DFT results

Q: What does PBEsol give for Mg2Y6Ga3Si in I4mm?
A: The V/N is 23 Å³ per atom.

Task: estimate the r2SCAN result for As<sub>4</sub>Be<sub>4</sub>Sn<sub>5</sub> in F-43m.
Answer: total magnetic moment per atom 0.0 μB/atom

Task: estimate the r²SCAN+rVV10 with HSE06 band edges result for Si<sub>As</sub> in As<sub>4</sub>Se<sub>8</sub>Si in F-43m (in the growth that favours it most).
Answer: formation energy with the Fermi level at midgap 1.20 eV

Task: estimate the r²SCAN with HSE06 band edges result for C on N's site in Ca5Si2N6 in C2/m (site 4i at 0.36 0 0.07).
Answer: 0–0 transition energy for electron capture starting from charge state 0 2.23 eV, reorganisation energy λ for electron capture by a centre of charge 0 0.76 eV, average phonon energy ⟨ħω⟩ for electron trapping at a defect of charge 0 67 meV, lower-bound Huang-Rhys factor for capture of an electron by the defect with charge 0 11.4, classical barrier for nonradiative electron capture in the 0 charge state 0.70 eV and PL peak position for radiative electron capture by the 0 charge state 1.46 eV

Task: estimate the r²SCAN + spin-orbit coupling result for Hf<sub>2</sub>Mn<sub>3</sub>Ni in R-3m.
Answer: Ni orbital moment for magnetization along the c axis 0.054 μB and Ni orbital moment for magnetization along the a axis 0.045 μB

Q: What does r2SCAN give for AuGa<sub>3</sub>Sr<sub>2</sub> in P-6m2?
A: The bulk modulus is 44.5 GPa.

Task: estimate the r2SCAN result for Cs<sub>2</sub>NpO<sub>10</sub>S<sub>2</sub> in P2<sub>1</sub>/c.
Answer: saturation magnetization 0.043 T

Task: estimate the r2SCAN result for CeO<sub>3</sub>Rb<sub>2</sub> in C2/m.
Answer: mean on-site interatomic force constant (IFC) for Rb 52 N/m, mean on-site interatomic force constant (IFC) for Ce 265 N/m and mean on-site interatomic force constant (IFC) for O 98 N/m